Simulation summary

We ran DFT-r2SCAN on wurtzite-stannite MgCu2SiS4 ((010) biaxial strain, ε = -2.4%) and found that its maximum first-shell bond length around sulfur is 2.438 angstrom and its out-of-plane strain ε⊥ for the (010) orientation is 2.438 %.
When SnWMoS6 (Cm) (+1% uniaxial strain along [010]) is calculated with r2SCAN+D3(BJ), the maximum first-shell bond length around sulfur is 2.625 angstrom and the strain averaged over the two transverse directions is -0.169 %.